First-principles data

| compound | space group | theory | unscreened intraband plasma energy [eV] | lowest bare plasma energy over all polarisations [eV] | lowest bulk plasmon energy [eV] | total solar absorptance of an opaque surface [%] | visible light transmittance of a 10 nm film [%] | width of the hyperbolic region [eV] |
|---|---|---|---|---|---|---|---|---|
| Sc2NbAlB8 | P6/mmm | DFT-r2SCAN | 4.20 | 3.92 | 21.38 | 46 | 20 | 0.00 |